Simulation summary

NiPt/amorphous Al₂O₃ gate stack by r2SCAN with HSE06 band edges (remark: a learned potential made the glass; doubtful) => hole barrier 3.248 eV
amorphous Ti₀.₆Ga₀.₄O₁.₃₁N₀.₃₃/4H-SiC interface by r2SCAN with hybrid band edges (remark: a learned potential made the glass) => hole barrier 1.227 eV
amorphous Si₀.₇Al₀.₃O₁.₅₉N₀.₁₈/GaN interface by r2SCAN with hybrid band edges (remark: a learned potential made the glass) => hole barrier 1.002 eV
crystalline TiZrC₂/amorphous HfSiO₄ gate stack, interfacial oxygen 7 nm⁻² by r2SCAN with HSE06 band edges (remark: a learned potential made the glass; doubtful) => hole barrier 4.503 eV
crystalline IrW/amorphous ZrO₂ gate stack, interfacial oxygen 2 nm⁻² by r2SCAN with HSE06 band edges (remark: a learned potential made the glass; doubtful) => hole barrier 3.373 eV
IrLu/amorphous HfO₂ gate stack by r2SCAN with HSE06 band edges (remark: a learned potential made the glass; doubtful) => hole barrier 4.33 eV
largely disordered Sr/amorphous HfO₂ gate stack, interfacial oxygen 7 nm⁻² by r2SCAN with HSE06 band edges (remark: a learned potential made the glass; doubtful) => hole barrier 4.583 eV
HfV/amorphous Al₂O₃ gate stack by r2SCAN with HSE06 band edges (remark: a learned potential made the glass; doubtful) => hole barrier 4.75 eV